Computed values

Crystal & Space group & Method & Remark & Result \\
\hline
amorphous W68Y20Al12 & - & r²SCAN & a learned potential made the glass; the alloy has partly unmixed & vibrational entropy at 300 K 4.51 k_B per atom; zero-point energy (ZPE) 27.4 meV atom⁻¹ \\
Mg7Ag & I4/mmm, no. 139 & r²SCAN & - & distance to the convex hull 48 meV atom⁻¹; atomization energy per atom 1.88 eV per atom; density of states at the Fermi level 0.39 per eV per atom; Sommerfeld parameter γ from the bare DOS at EF 7.44 mJ/(mol K²); calculated density 2.71 g/cm³ \\
BeSnPAs & I212121, no. 24 & r²SCAN & - & softest optical mode frequency at q = 0 (negative if unstable) 93.63 cm^-1; directionally averaged linear coefficient of thermal expansion (CTE) at room temperature 5.392 ppm/K; overall Grueneisen parameter (T = 300 K) 0.715; heat capacity at room temperature under constant pressure 84.80 J/(mol K); entropy at 298.15 K 102.68 J/(mol K) \\
La2Ir3Si5 & Ibam, no. 72 & r²SCAN & - & distance to the convex hull 0.0 meV atom⁻¹; atomization energy per atom 6.28 eV per atom; density of states at the Fermi level 0.36 per eV per atom; Sommerfeld parameter γ from the bare DOS at EF 8.4 mJ/(mol K²); calculated density 9.39 g/cm³; DFT+SOC formation energy -1.011 eV per atom \\
Cu2MgGaS4 & I-42m, no. 121 & r²SCAN & - & distance to the convex hull 46 meV atom⁻¹; atomization energy per atom 3.83 eV per atom; density of states at the Fermi level 0.62 per eV per atom; Sommerfeld parameter γ from the bare DOS at EF 11.76 mJ/(mol K²); calculated density 3.75 g/cm³ \\
ordered LaNi2Sb0.5P1.5 & P-4m2, no. 115 & r²SCAN & - & distance to the convex hull 125 meV atom⁻¹; atomization energy per atom 4.82 eV per atom; density of states at the Fermi level 0.43 per eV per atom; Sommerfeld parameter γ from the bare DOS at EF 5.05 mJ/(mol K²); calculated density 7.28 g/cm³; DFT+SOC formation energy -0.901 eV per atom \\
ordered Ti5Ge1.5Si1.5 & P-62m, no. 189 & r²SCAN & - & distance to the convex hull 2 meV atom⁻¹; atomization energy per atom 5.30 eV per atom; density of states at the Fermi level 0.51 per eV per atom; Sommerfeld parameter γ from the bare DOS at EF 9.68 mJ/(mol K²); calculated density 5.17 g/cm³ \\
Nb2Ru5Ir & Pbam & r²SCAN & - & distance to the convex hull 27 meV atom⁻¹; atomization energy per atom 6.69 eV per atom; density of states at the Fermi level 0.99 per eV per atom; Sommerfeld parameter γ from the bare DOS at EF 18.56 mJ/(mol K²); calculated density 12.6 g/cm³; DFT+SOC formation energy -0.255 eV per atom \\